First-principles data

LiNi3Si2O8 (C2/m)
functional: HSE
ρ_calc: 4.83 g/cc

CaCrSiO5 (C2/c)
functional: r2SCAN+U
ρ_calc: 3.77 g/cc

Cs2CrO4 (caesium chromate) (C2/m)
functional: r²SCAN
ρ_calc: 4.20 g/cc
energy above the convex hull of competing phases: 27 meV per atom
cohesive energy of the solid: 4.46 eV/atom
expt.: Cs2CrO4 (phase not stated): density 4.237 g/cm³ (orthorhombic)

Ruddlesden–Popper potassium tetrafluoronickelate
functional: r2SCAN+U
ρ_calc: 3.37 g/cc
energy above the convex hull of competing phases: -8 meV per atom

Bi7Te4S3 (R3m)
functional: r²SCAN
ρ_calc: 7.53 g/cc
energy above the convex hull of competing phases: 45 meV per atom
cohesive energy of the solid: 2.67 eV/atom
Fermi-level density of states: 0.21 per eV per atom

MoRuGe (Pnma), spin-restricted
functional: r²SCAN
ρ_calc: 10.15 g/cc
cohesive energy of the solid: 5.34 eV/atom
Fermi-level density of states: 0.786 per eV per atom

Y2ThCu4 (Immm)
functional: r²SCAN
ρ_calc: 7.62 g/cc
energy above the convex hull of competing phases: 21 meV per atom
cohesive energy of the solid: 4.45 eV/atom
Fermi-level density of states: 0.64 per eV per atom

MnPdN (P4/mmm)
functional: r²SCAN
ρ_calc: 8.50 g/cc
energy above the convex hull of competing phases: 66 meV per atom
cohesive energy of the solid: 4.40 eV/atom
Fermi-level density of states: 0.24 per eV per atom

CaAl2P2 (R-3m)
functional: r2SCAN+rVV10
ρ_calc: 2.45 g/cc
energy above the convex hull of competing phases: 30 meV per atom
cohesive energy of the solid: 4.25 eV/atom

Mo5GeB2 (I4/mcm)
functional: r²SCAN
ρ_calc: 9.27 g/cc
energy above the convex hull of competing phases: 27 meV per atom
cohesive energy of the solid: 5.87 eV/atom
Fermi-level density of states: 0.60 per eV per atom

GdCl3 (gadolinium(III) chloride) (R-3c)
functional: r²SCAN
ρ_calc: 3.72 g/cc
energy above the convex hull of competing phases: 29 meV per atom
cohesive energy of the solid: 4.55 eV/atom
expt.: GdCl3 (P63/m): density 4.52 g/cm³

SbTeI (C2/m)
functional: r2SCAN+D4
ρ_calc: 5.74 g/cc
energy above the convex hull of competing phases: -24 meV per atom
expt.: SbTeI (orthorhombic): density 5.96 g/cm³ (X-ray density)

TaNb2C3 (P63/mmc)
functional: GGA-PBEsol
ρ_calc: 10.16 g/cc
Fermi-level density of states: 0.37 per eV per atom

CsV2Se2F (P4/mmm)
functional: r²SCAN
ρ_calc: 4.94 g/cc
energy above the convex hull of competing phases: 4 meV per atom
cohesive energy of the solid: 4.32 eV/atom

Cs2LuInBr6 (P21/c)
functional: r2SCAN+rVV10
ρ_calc: 4.50 g/cc
energy above the convex hull of competing phases: 26 meV per atom
cohesive energy of the solid: 3.60 eV/atom

Zr2TiTe2 (I4/mmm)
functional: r2SCAN+D4
ρ_calc: 6.43 g/cc
energy above the convex hull of competing phases: 49 meV per atom
Fermi-level density of states: 0.47 per eV per atom

Fe7B3 (P63mc)
functional: r²SCAN
ρ_calc: 7.35 g/cc
energy above the convex hull of competing phases: 67 meV per atom
cohesive energy of the solid: 5.28 eV/atom
Fermi-level density of states: 0.36 per eV per atom

SrPt2Cd4 (P42/mnm)
functional: r²SCAN
ρ_calc: 10.03 g/cc
energy above the convex hull of competing phases: -27 meV per atom
cohesive energy of the solid: 3.02 eV/atom
Fermi-level density of states: 0.32 per eV per atom

RbSbO2 (C2/c)
functional: r²SCAN
ρ_calc: 4.71 g/cc
energy above the convex hull of competing phases: -37 meV per atom
cohesive energy of the solid: 3.88 eV/atom

KYSiS4 (P21)
functional: r²SCAN
ρ_calc: 2.67 g/cc
energy above the convex hull of competing phases: 10 meV per atom
cohesive energy of the solid: 4.70 eV/atom

TiNiSi-type NbOsSi
functional: GGA-PBE
ρ_calc: 11.40 g/cc
energy above the convex hull of competing phases: -111 meV per atom
cohesive energy of the solid: 7.23 eV/atom
Fermi-level density of states: 0.72 per eV per atom

CaFe3Tc4O12 (Im-3)
functional: r²SCAN
ρ_calc: 6.04 g/cc
energy above the convex hull of competing phases: 111 meV per atom
cohesive energy of the solid: 5.46 eV/atom

K2LaO2 (P-3m1)
functional: GGA-PBE
ρ_calc: 3.23 g/cc
energy above the convex hull of competing phases: 72 meV per atom
cohesive energy of the solid: 4.48 eV/atom
Fermi-level density of states: 0.13 per eV per atom

MnPb8O (C2/m)
functional: r²SCAN
ρ_calc: 10.48 g/cc
energy above the convex hull of competing phases: 37 meV per atom
cohesive energy of the solid: 3.20 eV/atom
Fermi-level density of states: 0.41 per eV per atom

SnIF (Pnma)
functional: r2SCAN+rVV10
ρ_calc: 5.28 g/cc
energy above the convex hull of competing phases: 12 meV per atom
cohesive energy of the solid: 3.41 eV/atom

Ta4FeP (P4/mcc), spin-restricted
functional: r²SCAN
ρ_calc: 14.39 g/cc
cohesive energy of the solid: 7.02 eV/atom
Fermi-level density of states: 0.71 per eV per atom
expt.: Ta4FeP (Nb4CoSi type, P4/mcc): density 14.45 g/cm³ (X-ray density, X-ray diffraction)

KCuTiI6 (R3)
functional: r2SCAN+rVV10
ρ_calc: 4.39 g/cc
energy above the convex hull of competing phases: 64 meV per atom
cohesive energy of the solid: 2.88 eV/atom

AgBiSnSe3 (C2/m)
functional: r2SCAN+rVV10
ρ_calc: 7.35 g/cc
cohesive energy of the solid: 3.23 eV/atom

rock-salt calcium telluride
functional: r2SCAN+rVV10
ρ_calc: 4.35 g/cc
cohesive energy of the solid: 4.29 eV/atom
expt.: density 4.33 g/cm³ (B1), cohesive energy 662 kJ/mol (heats of formation)

CsK2Ag3Bi2 (R-3m)
functional: r2SCAN+rVV10
ρ_calc: 6.03 g/cc
cohesive energy of the solid: 2.49 eV/atom

Ni4CuAs2 (Pnnm), spin-restricted
functional: r²SCAN
ρ_calc: 8.37 g/cc
cohesive energy of the solid: 4.13 eV/atom
Fermi-level density of states: 0.526 per eV per atom

low-temperature 4H-strontium manganite
functional: r²SCAN
ρ_calc: 5.46 g/cc
energy above the convex hull of competing phases: -38 meV per atom
cohesive energy of the solid: 5.34 eV/atom